First-principles data

RhBe2 (Fddd) was studied in DFT-r2SCAN, where its unit-cell volume equals 238.6 Å³ and its number of formula units Z equals 8.
SnZrCl6 (R-3) was studied in DFT (LDA), where its unit-cell volume (hexagonal axes, 24 atoms) equals 585.1 Å³.
Within r2SCAN+D3(BJ), Bi2In2Sb2Se9 (C2/m) is found to have a unit-cell volume (Z = 2) of 818.3 Å³.
Within DFT-PBEsol, GaAl2P3 (Cmc21) is found to have a unit-cell volume of 488.4 Å³ and a number of formula units Z of 4.
C2H4ClF6OSb (P2_1/c) was studied in r2SCAN+rVV10, where its unit-cell volume (Z = 4) equals 739.8 Å³ and its volume per atom equals 12.33 Å³.
Within PBEsol+U, BaCaTi2O6 (Fm-3m) is found to have a unit-cell volume of 482.2 Å³ and a number of formula units Z of 4.
SnPt2Se6 (C2/m) was studied in PBE+D3(BJ), where its unit-cell volume equals 386.2 Å³ and its number of formula units Z equals 2.
Within DFT-PBEsol, YMg2 (I4/mmm) is found to have a unit-cell volume (6 atoms) of 151.8 Å³.
LaRu2FeO6 (R3) was studied in DFT-r2SCAN, where its unit-cell volume (hexagonal axes) equals 349.2 Å³ and its number of atoms in the cell equals 30.
Within DFT (LDA), ScCoTeSe (P3m1) is found to have a unit-cell volume (Z = 1) of 71.89 Å³ and a volume per atom of 17.97 Å³.
Within MACE-MPA-0 (machine-learned potential), NbWMo (Fmm2) is found to have a unit-cell volume (12 atoms) of 199.3 Å³.
PtRuCuAl3 (Pmm2) was studied in DFT-r2SCAN, where its unit-cell volume equals 96.84 Å³ and its number of formula units Z equals 1.
CaFe2O4-type strontium indate was studied in r2SCAN+rVV10, where its unit-cell volume (28 atoms) equals 368.2 Å³ and its volume per atom equals 13.15 Å³.
Rb3MoO3F3 (R3) was studied in DFT-PBEsol, where its unit-cell volume (hexagonal axes) equals 564.2 Å³ and its number of formula units Z equals 3.
Sn3C2Ge (Imm2) was studied in MACE-MPA-0 (machine-learned potential), where its unit-cell volume equals 240.2 Å³ and its number of formula units Z equals 2.
BaAg2SnS3Te (P1) was studied in DFT-PBEsol, where its unit-cell volume equals 210.7 Å³ and its number of atoms in the cell equals 8.